First-principles data

We ran r²SCAN on lanthanum nickel indium silicide (La₂Ni₄InSi₃) (P4̄m2) and found that its mean Bader charge on lanthanum atoms is 1.53 e, its mean Bader charge on nickel atoms is -0.58 e, its mean Bader charge on indium atoms is 0.15 e and its mean Bader charge on silicon atoms is -0.29 e.

When Pt₂NiSn intermetallic (P4/mmm) is calculated with r²SCAN, the mean Bader charge on platinum atoms is -0.65 e, the mean Bader charge on nickel atoms is 0.22 e and the mean Bader charge on tin atoms is 1.08 e.

When Zn3Ga2Al (P63/mmc) is calculated with r²SCAN, the mean Bader charge on zinc atoms is -0.05 e, the mean Bader charge on gallium atoms is -0.05 e and the mean Bader charge on aluminum atoms is 0.27 e.

When KTcCl3 (C2/c) is calculated with r2SCAN+rVV10, the mean Bader charge on potassium atoms is 0.87 e, the mean Bader charge on technetium atoms is 1.04 e and the mean Bader charge on chlorine atoms is -0.64 e.

When cesium mercury scandium iodide (CsHgScI₆) (C2) is calculated with r2SCAN+rVV10, the mean Bader charge on cesium atoms is 0.84 e, the mean Bader charge on mercury atoms is 0.49 e, the mean Bader charge on scandium atoms is 1.81 e and the mean Bader charge on iodine atoms is -0.52 e.

When francium uranium selenide (Fr₅USe₅) (C2/m) is calculated with r2SCAN+rVV10, the mean Bader charge on francium atoms is 0.76 e, the mean Bader charge on uranium atoms is 2.04 e and the mean Bader charge on selenium atoms is -1.17 e.

We ran r²SCAN on ScNbFe₂ intermetallic (P4/mmm) and found that its mean Bader charge on scandium atoms is 1.41 e, its mean Bader charge on niobium atoms is 0.79 e and its mean Bader charge on iron atoms is -1.10 e.

We ran r²SCAN on AgAl₅ intermetallic (P4/mmm) and found that its mean Bader charge on silver atoms is -0.76 e and its mean Bader charge on aluminum atoms is 0.15 e.

When barium iron cobalt arsenide (BaFeCoAs₂) (I4̄m2) is calculated with r²SCAN, the mean Bader charge on barium atoms is 1.32 e, the mean Bader charge on iron atoms is 0.57 e, the mean Bader charge on cobalt atoms is 0.22 e and the mean Bader charge on arsenic atoms is -1.05 e.

We ran r²SCAN on CmFePO (P4/nmm) and found that its mean net Bader charge per curium atom is 1.97 e, its mean Bader charge on iron atoms is 0.51 e, its mean Bader charge on phosphorus atoms is -1.16 e and its mean Bader charge on oxygen atoms is -1.31 e.

When Ca3Ni6Sb5 (Pmmn) is calculated with r²SCAN, the mean Bader charge on calcium atoms is 1.39 e, the mean Bader charge on nickel atoms is -0.31 e and the mean Bader charge on antimony atoms is -0.46 e.

We ran r²SCAN on ZrTi₂Rh₂In₃ intermetallic (Amm2) and found that its mean Bader charge on zirconium atoms is 1.48 e, its mean Bader charge on titanium atoms is 1.37 e, its mean Bader charge on rhodium atoms is -1.57 e and its mean Bader charge on indium atoms is -0.36 e.

When Mg₃InBi intermetallic (P1̄) is calculated with r2SCAN+rVV10, the mean Bader charge on magnesium atoms is 1.33 e, the mean Bader charge on indium atoms is -1.87 e and the mean Bader charge on bismuth atoms is -2.11 e.

We ran r2SCAN+rVV10 on Ca₂MgZnBi₄ intermetallic (I4̄m2) and found that its mean Bader charge on calcium atoms is 1.39 e, its mean Bader charge on magnesium atoms is 1.54 e, its mean Bader charge on zinc atoms is -0.04 e and its mean Bader charge on bismuth atoms is -1.07 e.

We ran r2SCAN+rVV10 on rubidium tin bromide (Rb₂SnBr₄) (Cmmm) and found that its mean Bader charge on rubidium atoms is 0.85 e, its mean Bader charge on tin atoms is 1.19 e and its mean Bader charge on bromine atoms is -0.72 e.

We ran r²SCAN on Hf₂ZrPt₉ intermetallic (P4/mmm) and found that its mean Bader charge on hafnium atoms is 2.01 e, its mean Bader charge on zirconium atoms is 1.97 e and its mean Bader charge on platinum atoms is -0.67 e.

We ran r2SCAN+rVV10 on C₃H₆LiO₇P (P1̄) and found that its mean Bader charge on lithium atoms is 0.91 e, its mean Bader charge on hydrogen atoms is 0.47 e, its mean Bader charge on carbon atoms is 0.73 e, its mean Bader charge on phosphorus atoms is 3.87 e and its mean Bader charge on oxygen atoms is -1.40 e.

When Mg3In4 (Cmmm) is calculated with r²SCAN, the mean Bader charge on magnesium atoms is 1.44 e and the mean Bader charge on indium atoms is -1.08 e.

When Hf₆VIr₅ intermetallic (Cmmm) is calculated with r²SCAN, the mean Bader charge on hafnium atoms is 1.59 e, the mean Bader charge on vanadium atoms is 0.01 e and the mean Bader charge on iridium atoms is -1.91 e.

We ran r²SCAN on Ti₂Pt₃Cu₂ intermetallic (C2/m) and found that its mean Bader charge on titanium atoms is 1.61 e, its mean Bader charge on platinum atoms is -1.07 e and its mean Bader charge on copper atoms is 0.00 e.

When KVOF₄ (P2₁/c) is calculated with r²SCAN, the mean Bader charge on potassium atoms is 0.93 e, the mean Bader charge on vanadium atoms is 2.45 e, the mean Bader charge on oxygen atoms is -0.71 e and the mean Bader charge on fluorine atoms is -0.67 e.

We ran r2SCAN+U on Ti2V(PO4)3 (R-3c) and found that its mean Bader charge on titanium atoms is 2.34 e, its mean Bader charge on vanadium atoms is 1.62 e, its mean Bader charge on phosphorus atoms is 3.91 e and its mean Bader charge on oxygen atoms is -1.50 e.

We ran r²SCAN on BaPt2P3 (P21/c) and found that its mean Bader charge on barium atoms is 1.45 e, its mean Bader charge on platinum atoms is -0.46 e and its mean Bader charge on phosphorus atoms is -0.18 e.

We ran r²SCAN on thulium gold germanide (TmAuGe) (P6₃mc) and found that its mean Bader charge on thulium atoms is 1.70 e, its mean Bader charge on gold atoms is -1.22 e and its mean Bader charge on germanium atoms is -0.48 e.

When NaCa2InF8 (Pmmm) is calculated with r²SCAN, the mean Bader charge on sodium atoms is 0.91 e, the mean Bader charge on calcium atoms is 1.69 e, the mean Bader charge on indium atoms is 2.22 e and the mean Bader charge on fluorine atoms is -0.81 e.

We ran r2SCAN+rVV10 on La₄GeTe₃ (I4/mmm) and found that its mean Bader charge on lanthanum atoms is 1.53 e, its mean Bader charge on germanium atoms is -1.88 e and its mean Bader charge on tellurium atoms is -1.41 e.

We ran r²SCAN on Hf₆As₂S (C2/m) and found that its mean Bader charge on hafnium atoms is 0.90 e, its mean Bader charge on arsenic atoms is -1.82 e and its mean Bader charge on sulfur atoms is -1.73 e.

We ran r²SCAN on MnNi6Zn2 (Fmmm) and found that its mean Bader charge on manganese atoms is 0.63 e, its mean Bader charge on nickel atoms is -0.16 e and its mean Bader charge on zinc atoms is 0.17 e.

We ran r²SCAN on Mg₅Pd intermetallic (Cmmm) and found that its mean Bader charge on magnesium atoms is 1.07 e and its mean Bader charge on palladium atoms is -5.17 e.

We ran r²SCAN on Sc₄IrPt₅ intermetallic (C2/m) and found that its mean Bader charge on scandium atoms is 1.68 e, its mean Bader charge on iridium atoms is -1.03 e and its mean Bader charge on platinum atoms is -1.13 e.

When potassium chromium tin bromide (K₂CrSnBr₆) (P2₁/c) is calculated with r2SCAN+U+rVV10, the mean Bader charge on potassium atoms is 0.85 e, the mean Bader charge on chromium atoms is 1.30 e, the mean Bader charge on tin atoms is 1.20 e and the mean Bader charge on bromine atoms is -0.70 e.

We ran r²SCAN on Cs₂As₂OF₁₀ (P2₁/m) and found that its mean Bader charge on cesium atoms is 0.96 e, its mean Bader charge on arsenic atoms is 3.20 e, its mean Bader charge on oxygen atoms is -1.21 e and its mean Bader charge on fluorine atoms is -0.71 e.